Calculated properties

We ran r2SCAN+U+rVV10 on TiSbO2(CO3) (No. 11) and found that its V/N is 12.9 Å^3/atom.
We ran r2SCAN+U on CrPu(BO3)2 (No. 148) and found that its conduction-band effective mass is 15.00 m₀.
When Tl2Te3 (C2/c) is calculated with HSE06 + spin-orbit coupling, the undoped Seebeck coefficient at 600 K in the density-of-states scattering model is -486 uV/K and the undoped Seebeck coefficient at 900 K in the density-of-states scattering model is -350 uV/K.
We ran r2SCAN on Pt5InTe (P4/mmm) and found that its elastic constant C11 is 227 GPa, its elastic constant C12 is 165 GPa, its elastic constant C13 is 148 GPa, its elastic constant C33 is 219 GPa, its elastic constant C44 is 33.4 GPa and its elastic constant C66 is 94.8 GPa.
In the lab, FeSb (P63/mmc) shows a density of 8.05 g/cm³ (hexagonal, X-ray diffraction). We ran r2SCAN on NiAs-type FeSb (No. 194) and found that its volumetric mass density is 7.99 g/cc.
We ran r2SCAN on Ir3Se8 (No. 148) and found that its CIELAB lightness L* is 73, its redness (a*) is -2, its b* value is 0.00 and its CIELAB chroma C* is 2.
We ran r2SCAN on BaAu5Ga2 (No. 62) and found that its Ba 5p orbital occupancy per atom is 6.0, its occupied Ba 5p band center relative to the Fermi level is -13.67 eV, its Au 5d orbital occupancy per atom is 9.7, its occupied Au 5d band center relative to the Fermi level is -4.68 eV, its Ga 4s orbital occupancy per atom is 1.4 and its occupied Ga 4s band center relative to the Fermi level is -6.83 eV.
When Mg2RhGa3 (No. 194) is calculated with r2SCAN, the reflectance at 450 nm is 56 %, the reflectance at 550 nm is 60 %, the reflectance at 633 nm is 60 % and the reflectance at 650 nm is 59 %.